Crystal	Space group	Method	Result
Ti<sub>6</sub>Pb<sub>2</sub>O	P-3m1, no. 164	r²SCAN	nearest neighbours (Ti–O) 2.10 Å; nearest neighbours (Ti–Pb) 2.98 Å
Sc<sub>4</sub>CO	Imma, no. 74	r²SCAN	nearest neighbours (Sc–C) 2.24 Å; nearest neighbours (Sc–O) 2.25 Å
Zr5RuCu4	P4/mmm	r²SCAN	nearest neighbours (Zr–Cu) 2.80 Å; nearest neighbours (Zr–Ru) 2.82 Å
NaPr<sub>2</sub>RuO<sub>6</sub>	P2<sub>1</sub>/c, no. 14	r²SCAN	nearest neighbours (Ru–O) 1.95 Å; nearest neighbours (Na–O) 2.24 Å; nearest neighbours (Pr–O) 2.37 Å